Simulation summary

Calculations on a samarium interstitial in SmRbO2 (R-3m) with r²SCAN with HSE06 band edges (remark: further charges may be stable) yield an emission FWHM at 300 K for hole capture in charge state +2 of 0.59 eV.

With r²SCAN+rVV10 with HSE06 band edges, we obtain for a selenium-on-silicon antisite defect in Ba2SiSe4 (P21/m) (remark: further charges may be stable) a FWHM at 300 K of the luminescence from electron capture by a centre of charge -1 of 0.49 eV.

Calculations on a silicon dopant on an arsenic site in SrZn2As2O8 (P21/c) (on the 4e position, fractional coordinates 0.06, 0.08, 0.75) with r²SCAN with HSE06 band edges (remark: further charges may be stable) yield a FWHM at 300 K of the luminescence from electron capture by a centre of charge 0 of 0.73 eV.

With r²SCAN with HSE06 band edges, we obtain for a gallium-on-bismuth antisite defect in Ga5Bi3O12 (Ia-3d) (remark: further charges may be stable) an emission FWHM at 300 K for hole capture in charge state -2 of 0.72 eV.

With r²SCAN with HSE06 band edges, we obtain for O vacancy in Bi4Ta2O11 (P-1) (site 2i at 0.48 0.45 0.69) (remark: further charges may be stable) an emission FWHM at 300 K for hole capture in charge state 0 of 0.50 eV.

Calculations on a potassium dopant on a barium site in W2BaTeO9 (P21) with r²SCAN with HSE06 band edges yield a FWHM at 300 K of the luminescence from electron capture by a centre of charge 0 of 0.81 eV.

Calculations on a fluorine dopant on an oxygen site in PtSm2BaO5 (P4/mbm) (site multiplicity 2, Wyckoff letter b, coordinates 0, 0, 0.5) with r²SCAN with HSE06 band edges yield an emission FWHM at 300 K for hole capture in charge state 0 of 0.70 eV.

With r²SCAN+rVV10 with HSE06 band edges, we obtain for a vacancy on the magnesium sublattice in Zn2CdMgTe4 (I-42m) (remark: further charges may be stable) a FWHM at 300 K of the luminescence from electron capture by a centre of charge -1 of 0.29 eV.

Calculations on interstitial V in tetragonal zircon BiVO4 (I41/amd) with r²SCAN with HSE06 band edges (remark: further charges may be stable) yield a FWHM at 300 K of the luminescence from electron capture by a centre of charge +4 of 0.57 eV.

With DFT-HSE06, we obtain for N on O's site in InNbO4 (P2/c) (site 4g at 0.29 0.4 0.06) a FWHM at 300 K of the luminescence from electron capture by a centre of charge 0 of 0.73 eV.

Calculations on a lithium dopant on a magnesium site in ZnCdMg2S4 (I-42m) with r²SCAN with HSE06 band edges yield a FWHM at 300 K of the luminescence from electron capture by a centre of charge 0 of 0.48 eV.

With r²SCAN with HSE06 band edges, we obtain for a vacancy on the nitrogen sublattice in Al2GaN3 (Cm) (site 2a: 0.85 0 0.82) (remark: further charges may be stable) an emission FWHM at 300 K for hole capture in charge state 0 of 0.56 eV.

With r²SCAN with HSE06 band edges, we obtain for a promethium dopant on a gallium site in Ga2SiSe (I-42d) a FWHM at 300 K of the luminescence from electron capture by a centre of charge +2 of 0.31 eV.

Calculations on interstitial Ag in Ag3AsS4 (Pmn21) with r²SCAN with HSE06 band edges (remark: further charges may be stable) yield an emission FWHM at 300 K for hole capture in charge state -1 of 0.30 eV.

Calculations on a beryllium dopant on an aluminum site in Al2MgO4 spinel (Fd-3m) with r²SCAN with HSE06 band edges yield a FWHM at 300 K of the luminescence from electron capture by a centre of charge 0 of 0.80 eV.

Calculations on an arsenic dopant on a germanium site in GeS2 (I-42d) with r²SCAN with HSE06 band edges yield a FWHM at 300 K of the luminescence from electron capture by a centre of charge +1 of 0.51 eV.

With r²SCAN with HSE06 band edges, we obtain for a vacancy on the zinc sublattice in Zn2Li3SbO6 (C2/m) (remark: further charges may be stable) a FWHM at 300 K of the luminescence from electron capture by a centre of charge -1 of 0.73 eV.

Calculations on a sulfur dopant on a nitrogen site in P4ON6 (Pnnm) (8h position, fractional coordinates 0.18, 0.88, 0.3) with r²SCAN with HSE06 band edges (remark: further charges may be stable) yield an emission FWHM at 300 K for hole capture in charge state -1 of 0.73 eV.

Calculations on a vacancy on the tellurium sublattice in MgGeTeO6 (P-31c) with r²SCAN with HSE06 band edges (remark: further charges may be stable) yield an emission FWHM at 300 K for hole capture in charge state -1 of 0.71 eV.

Calculations on S on Hg's site in HgCd3S4 (P-43m) with r²SCAN+rVV10 with HSE06 band edges yield a FWHM at 300 K of the luminescence from electron capture by a centre of charge +1 of 0.40 eV.

Calculations on a nitrogen dopant on an oxygen site in Sn3TiO8 (Immm) (4h position, fractional coordinates 0, 0.2, 0.5) with r²SCAN with HSE06 band edges yield an emission FWHM at 300 K for hole capture in charge state -1 of 0.60 eV.

With r²SCAN+rVV10 with HSE06 band edges, we obtain for Ni on Ga's site in GaPoBr (P21/c) (remark: further charges may be stable) a FWHM at 300 K of the luminescence from electron capture by a centre of charge 0 of 0.35 eV.

Calculations on a vacancy on the barium sublattice in Ga2BaGe2O8 (P21/c) with r²SCAN with HSE06 band edges yield a FWHM at 300 K of the luminescence from electron capture by a centre of charge -1 of 0.71 eV.

With r²SCAN with HSE06 band edges, we obtain for a lanthanum dopant on a calcium site in NiCa4O6 (R-3c) (on the 18e position, fractional coordinates 0.37, 0, 0.25) (remark: further charges may be stable) an emission FWHM at 300 K for hole capture in charge state 0 of 0.53 eV.

Calculations on a tungsten dopant on a tantalum site in corundum-type Ta2Mg4O9 with DFT-HSE06 (remark: further charges may be stable) yield an emission FWHM at 300 K for hole capture in charge state 0 of 0.79 eV.

With r²SCAN with HSE06 band edges, we obtain for a sulfur dopant on an oxygen site in PtP2O6 (Pmna) (Wyck. 8i, x/a = 0.11, y/b = 0.26, z/c = 0.83) a FWHM at 300 K of the luminescence from electron capture by a centre of charge +1 of 0.55 eV.

Calculations on a vacancy on the aluminum sublattice in titanite-type AlCaSiO4F with r²SCAN with HSE06 band edges (remark: further charges may be stable) yield a FWHM at 300 K of the luminescence from electron capture by a centre of charge -2 of 0.79 eV.